DFT (PBEsol) predicts that Au7 Pd2 (space group P-31m) has a formation energy from the elements of -0.1 eV per atom. r2SCAN meta-GGA predicts that Au1 Ba2 Sb1 (space group P4/mmm) has a formation energy from the elements of -1.0 eV per atom. r2SCAN meta-GGA predicts that IrBiAs (space group P21/c) has a formation energy from the elements of -0.3 eV per atom. r2SCAN meta-GGA gives Al1 Ce1 Cu1 (space group P-62m) a formation energy from the elements of -0.4 eV per atom. DFT (PBEsol) gives Cs6B2SO5 (space group Pm) a formation energy from the elements of -1.8 eV per atom. r2SCAN meta-GGA predicts that Fe2 Mn1 Pt9 (space group P4/mmm) has a formation energy from the elements of -0.4 eV per atom. r²SCAN+rVV10 predicts that Ag1 Al1 Cd2 Te4 (space group I-42m) has a formation energy from the elements of -0.5 eV per atom. r2SCAN meta-GGA gives LaMg5Rh6 (space group Cmmm) a formation energy from the elements of -0.5 eV per atom. r2SCAN meta-GGA predicts that Br2 I4 Ir1 Li1 Rb2 (space group C2/m) has a formation energy from the elements of -1.3 eV per atom. r²SCAN+rVV10 predicts that La1 Se3 (space group Cmcm) has a formation energy from the elements of -1.4 eV per atom. r2SCAN meta-GGA gives Cu3 O3 Sr1 (space group P6122) a formation energy from the elements of -1.3 eV per atom. r2SCAN meta-GGA gives PbSiO4 (space group I-4) a formation energy from the elements of -1.8 eV per atom. r2SCAN meta-GGA predicts that Pd2 Sc1 Y3 (space group Immm) has a formation energy from the elements of -0.5 eV per atom. Experimentally, Li2MoO4 (R-3) has a formation enthalpy of -2.251 eV/atom (298 K). BEEF-vdW gives lithium molybdate (space group R-3) a formation energy from the elements of -2.3 eV per atom. r2SCAN meta-GGA predicts that Nb1 O6 Sr1 W1 (space group P21/c) has a formation energy from the elements of -2.8 eV per atom. r²SCAN+rVV10 predicts that I3 Rb1 Zn1 (space group Cmc21) has a formation energy from the elements of -1.1 eV per atom. r2SCAN meta-GGA predicts that Bi1 Cr1 O4 (space group C2/c) has a formation energy from the elements of -1.7 eV per atom. r2SCAN meta-GGA gives Cu1 Pt3 Zn2 (space group P4/mmm) a formation energy from the elements of -0.5 eV per atom. r²SCAN+U+rVV10 gives Br3 Cl1 Co2 (space group Pmm2) a formation energy from the elements of -0.7 eV per atom. r²SCAN+rVV10 predicts that C10H18CdO9 (space group C2/c) has a formation energy from the elements of -0.7 eV per atom. PBE+D3 predicts that bismuth thiophosphate (space group Ibca) has a formation energy from the elements of -0.3 eV per atom. r²SCAN+rVV10 gives Hg1 Se4 Sn1 Tl2 (space group I-42m) a formation energy from the elements of -0.4 eV per atom. r2SCAN meta-GGA predicts that CaFeNiP2 (space group I-4m2) has a formation energy from the elements of -0.8 eV per atom. r2SCAN meta-GGA gives Zr2TiZnC (space group P4/mmm) a formation energy from the elements of -0.5 eV per atom. r2SCAN meta-GGA gives Pd5CuSn2 (space group Pbam) a formation energy from the elements of -0.4 eV per atom. TM predicts that Ga1 In3 P3 Sb1 (space group Cm) (remark: doubtful: it includes the strain energy of another functional's geometry) has a formation energy from the elements of -0.1 eV per atom. r²SCAN+D3(BJ)-ATM+SOC predicts that Cs5RbAu4I2 (space group C2/m) has a formation energy from the elements of -0.8 eV per atom. r2SCAN meta-GGA gives Ge1 Ir1 La1 Si1 (space group Cmcm) a formation energy from the elements of -1.0 eV per atom. r²SCAN+rVV10 predicts that C7H8Cl3N4ORe (space group P-1) has a formation energy from the elements of -0.2 eV per atom. r2SCAN meta-GGA predicts that Hf1 Ir1 Ni1 Sn1 (space group F-43m) has a formation energy from the elements of -0.6 eV per atom. PET-MAD-S 1.6+D3(BJ) (machine-learned potential) gives Br5 K2 Na3 (space group C2/m) a formation energy from the elements of -2.0 eV per atom. r2SCAN meta-GGA predicts that In1 Pd3 Si4 (space group C2/m) has a formation energy from the elements of -0.3 eV per atom.